Calculated properties

Boltzmann equation in PET-MAD, on a structure that the potential relaxed and DFT didn't gives tetragonal VAsO₅ (vanadium(V) oxide arsenate) (No. 85) (temperature: 300) a relative coherence contribution to the lattice thermal conductivity at room temperature (BTE, machine-learned potential) of 3.54 %, a 4ph share of the total scattering rate of heat-carrying phonons at room temperature (phonon BTE with an ML potential) of 7.6 %, a Λ50 at room temperature (phonon BTE, MLIP) of 39.5 nm, a BTE-calculated a-axis lattice thermal conductivity κL at room temperature using a machine learning potential (MLP) of 10.98 W/m·K, a BTE-calculated LTC along the b axis at room temperature using a machine-learning force field (MLFF) of 10.98 W/m·K and a phonon thermal conductivity along the c axis at room temperature from the BTE with an ML potential of 2.96 W/m·K.
Boltzmann equation in PET-OMat, on a structure that the potential relaxed and DFT didn't gives tetragonal MgNiO₂ (No. 123) (temperature: 300) a relative coherence contribution to the lattice thermal conductivity at room temperature (BTE, machine-learned potential) of 2.42 %, a 4ph share of the total scattering rate of heat-carrying phonons at room temperature (phonon BTE with an ML potential) of 5.7 %, a Λ50 at room temperature (phonon BTE, MLIP) of 130.9 nm, a BTE-calculated a-axis lattice thermal conductivity κL at room temperature using a machine learning potential (MLP) of 23.87 W/m·K, a BTE-calculated LTC along the b axis at room temperature using a machine-learning force field (MLFF) of 23.87 W/m·K and a phonon thermal conductivity along the c axis at room temperature from the BTE with an ML potential of 22.22 W/m·K.